Computed values

cubic Fr2TcCl6 (Fm-3m)
functional: r²SCAN+rVV10 shifted to the HSE06 gap
refractive index at long wavelengths: 1.87
electronic permittivity: 3.49
refractive index at 589 nm: 1.92
Abbe number: 20
onset of direct absorption at 1 per μm: 3.47 eV
computed onset above band gap: 0.16 eV

orthorhombic LiCaTa2O6F (Imma)
functional: r²SCAN shifted to the HSE06 gap
refractive index at long wavelengths: 1.95
electronic permittivity: 3.82
refractive index at 589 nm: 2.00
birefringence at long wavelengths: 0.044
birefringence at 589 nm: 0.050
Abbe number: 32

CsRb2CdH5 (I4/mcm)
functional: r²SCAN shifted to the HSE06 gap
refractive index at long wavelengths: 1.72
electronic permittivity: 2.96
refractive index at 589 nm: 1.77
birefringence at long wavelengths: 0.025
birefringence at 589 nm: 0.028
Abbe number: 21

orthorhombic LiYUSe4 (Imma)
functional: r²SCAN+rVV10 shifted to the HSE06 gap
refractive index at long wavelengths: 2.32
electronic permittivity: 5.37
refractive index at 589 nm: 2.49
birefringence at long wavelengths: 0.115
birefringence at 589 nm: 0.229
onset of direct absorption at 1 per μm: 2.32 eV

triclinic Rb3AgO3 (P-1)
functional: r²SCAN shifted to the HSE06 gap
refractive index at long wavelengths: 1.96
electronic permittivity: 3.84
refractive index at 589 nm: 2.09
birefringence at long wavelengths: 0.432
birefringence at 589 nm: 0.614
Abbe number: 6.9

orthorhombic CsMgPuF6 (Imma)
functional: r²SCAN shifted to the HSE06 gap
refractive index at long wavelengths: 1.49
electronic permittivity: 2.23
refractive index at 589 nm: 1.50
birefringence at long wavelengths: 0.020
birefringence at 589 nm: 0.024
Abbe number: 74

SnGe(PO4)2 (C2/m)
functional: r²SCAN shifted to the HSE06 gap
refractive index at long wavelengths: 1.83
electronic permittivity: 3.35
refractive index at 589 nm: 1.86
birefringence at long wavelengths: 0.048
birefringence at 589 nm: 0.048
Abbe number: 37

rhombohedral Ca2BiIrO6 (R-3)
functional: r²SCAN shifted to the HSE06 gap
refractive index at long wavelengths: 3.40
electronic permittivity: 11.6
refractive index at 589 nm: 2.12
birefringence at long wavelengths: 0.359
birefringence at 589 nm: 0.030
onset of direct absorption at 1 per μm: 1.33 eV

Tl4AtCl3 (Cmmm)
functional: r²SCAN shifted to the HSE06 gap + SOC
refractive index at long wavelengths: 2.34
electronic permittivity: 5.48
refractive index at 589 nm: 2.65
birefringence at long wavelengths: 0.024
birefringence at 589 nm: 0.080
onset of direct absorption at 1 per μm: 2.11 eV

triclinic Sr2UVS6 (P-1)
functional: r²SCAN shifted to the HSE06 gap
refractive index at long wavelengths: 2.70
electronic permittivity: 7.30
refractive index at 589 nm: 3.38
birefringence at long wavelengths: 0.111
birefringence at 589 nm: 0.564
onset of direct absorption at 1 per μm: 1.85 eV

Cs2RbPb2Cl7 (I4/mmm)
functional: r²SCAN+rVV10 shifted to the HSE06 gap
refractive index at long wavelengths: 1.83
electronic permittivity: 3.35
refractive index at 589 nm: 1.91
birefringence at long wavelengths: 0.021
birefringence at 589 nm: 0.043
Abbe number: 14

monoclinic V2O5 (Cc)
functional: r²SCAN shifted to the HSE06 gap
refractive index at long wavelengths: 2.26
electronic permittivity: 5.11
refractive index at 589 nm: 2.40
birefringence at long wavelengths: 0.100
birefringence at 589 nm: 0.162
Abbe number: 11
observed: V2O5 (Pmmn): refractive index 2.42, electronic permittivity 4

monoclinic ZnP2S6 (C2/c)
functional: r²SCAN shifted to the HSE06 gap
refractive index at long wavelengths: 2.41
electronic permittivity: 5.81
refractive index at 589 nm: 2.55
birefringence at long wavelengths: 0.127
birefringence at 589 nm: 0.139
Abbe number: 14

tetragonal NdZnAsO (P4/nmm)
functional: r²SCAN shifted to the HSE06 gap
refractive index at long wavelengths: 2.95
electronic permittivity: 8.69
refractive index at 589 nm: 3.26
birefringence at long wavelengths: 0.191
birefringence at 589 nm: 0.301
onset of direct absorption at 1 per μm: 2.83 eV

perovskite NdMnO3
functional: r²SCAN+U shifted to the HSE06 gap
refractive index at long wavelengths: 2.31
electronic permittivity: 5.35
refractive index at 589 nm: 2.52
birefringence at long wavelengths: 0.125
birefringence at 589 nm: 0.239
onset of direct absorption at 1 per μm: 2.49 eV

monoclinic AgIrF5 (C2/c)
functional: r²SCAN shifted to the HSE06 gap
refractive index at long wavelengths: 1.89
electronic permittivity: 3.57
refractive index at 589 nm: 2.15
birefringence at long wavelengths: 0.264
birefringence at 589 nm: 0.573
onset of direct absorption at 1 per μm: 2.24 eV

hexagonal Ga2P3O9F3 (P63/m)
functional: r²SCAN shifted to the HSE06 gap
refractive index at long wavelengths: 1.55
electronic permittivity: 2.39
refractive index at 589 nm: 1.56
birefringence at long wavelengths: 0.027
birefringence at 589 nm: 0.028
Abbe number: 84

monoclinic Na3USn2Se6 (C2/m)
functional: r²SCAN+rVV10 shifted to the HSE06 gap
refractive index at long wavelengths: 2.93
electronic permittivity: 8.60
refractive index at 589 nm: 3.06
birefringence at long wavelengths: 0.508
birefringence at 589 nm: 0.450
onset of direct absorption at 1 per μm: 1.35 eV

In5GaF8 (I-4)
functional: r²SCAN shifted to the HSE06 gap
refractive index at long wavelengths: 2.11
electronic permittivity: 4.44
refractive index at 589 nm: 2.30
birefringence at long wavelengths: 0.006
birefringence at 589 nm: 0.013
Abbe number: 6.9

C14H8N6O4Pb (P21212)
functional: r²SCAN+rVV10 shifted to the HSE06 gap
refractive index at long wavelengths: 1.99
electronic permittivity: 3.95
refractive index at 589 nm: 2.09
birefringence at long wavelengths: 0.398
birefringence at 589 nm: 0.474
Abbe number: 11

monoclinic KNaNbF6 (C2/c)
functional: r²SCAN shifted to the HSE06 gap
refractive index at long wavelengths: 1.42
electronic permittivity: 2.01
refractive index at 589 nm: 1.43
birefringence at long wavelengths: 0.015
birefringence at 589 nm: 0.020
onset of direct absorption at 1 per μm: 2.43 eV

rhombohedral BaIrF6 (R-3)
functional: r²SCAN shifted to the HSE06 gap
refractive index at long wavelengths: 1.67
electronic permittivity: 2.80
refractive index at 589 nm: 1.75
birefringence at long wavelengths: 0.072
birefringence at 589 nm: 0.107
onset of direct absorption at 1 per μm: 2.24 eV

orthorhombic Ga(NH3)F3 (Aem2)
functional: r²SCAN+rVV10 shifted to the HSE06 gap
refractive index at long wavelengths: 1.49
electronic permittivity: 2.22
refractive index at 589 nm: 1.50
birefringence at long wavelengths: 0.004
birefringence at 589 nm: 0.005
Abbe number: 92

cubic Rb2LiAmCl6 (Fm-3m)
functional: r²SCAN+rVV10 shifted to the HSE06 gap
refractive index at long wavelengths: 1.65
electronic permittivity: 2.74
refractive index at 589 nm: 1.68
Abbe number: 37
onset of direct absorption at 1 per μm: 3.10 eV
computed onset above band gap: 0.12 eV

cubic TaTl3Po4 (I-43m)
functional: r²SCAN+rVV10 shifted to the HSE06 gap
refractive index at long wavelengths: 3.37
electronic permittivity: 11.4
refractive index at 589 nm: 4.68
onset of direct absorption at 1 per μm: 1.87 eV
computed onset above band gap: 0.31 eV
onset of direct absorption at 10 per μm: 2.03 eV

cubic Fr2Pb2O3 (I213)
functional: r²SCAN shifted to the HSE06 gap + SOC
refractive index at long wavelengths: 2.15
electronic permittivity: 4.64
refractive index at 589 nm: 2.35
onset of direct absorption at 1 per μm: 2.02 eV
computed onset above band gap: 0.12 eV
onset of direct absorption at 10 per μm: 3.16 eV

monoclinic Sr2Cu2HfS5 (C2/m)
functional: r²SCAN shifted to the HSE06 gap
refractive index at long wavelengths: 2.63
electronic permittivity: 6.91
refractive index at 589 nm: 2.77
birefringence at long wavelengths: 0.224
birefringence at 589 nm: 0.273
onset of direct absorption at 1 per μm: 1.33 eV

orthorhombic C16H16CaO5S (Cmc21)
functional: r²SCAN+rVV10 shifted to the HSE06 gap
refractive index at long wavelengths: 1.70
electronic permittivity: 2.90
refractive index at 589 nm: 1.74
birefringence at long wavelengths: 0.063
birefringence at 589 nm: 0.067
Abbe number: 29

Tl2BaWF8 (P-1)
functional: r²SCAN+U shifted to the HSE06 gap
refractive index at long wavelengths: 1.74
electronic permittivity: 3.01
refractive index at 589 nm: 1.79
birefringence at long wavelengths: 0.059
birefringence at 589 nm: 0.102
onset of direct absorption at 1 per μm: 2.25 eV

orthorhombic TlCu2NbS4 (Ama2)
functional: r²SCAN shifted to the HSE06 gap
refractive index at long wavelengths: 2.57
electronic permittivity: 6.63
refractive index at 589 nm: 2.82
birefringence at long wavelengths: 0.135
birefringence at 589 nm: 0.159
onset of direct absorption at 1 per μm: 2.68 eV

anti-Ruddlesden–Popper Ba4As2O (I4/mmm)
functional: r²SCAN+rVV10 shifted to the HSE06 gap
refractive index at long wavelengths: 2.75
electronic permittivity: 7.57
refractive index at 589 nm: 3.18
birefringence at long wavelengths: 0.087
birefringence at 589 nm: 0.140
onset of direct absorption at 1 per μm: 1.26 eV

tetragonal NiPdTeO6 (P42nm)
functional: r²SCAN+U shifted to the HSE06 gap
refractive index at long wavelengths: 2.65
electronic permittivity: 7.01
refractive index at 589 nm: 3.08
birefringence at long wavelengths: 0.216
birefringence at 589 nm: 0.193
onset of direct absorption at 1 per μm: 2.21 eV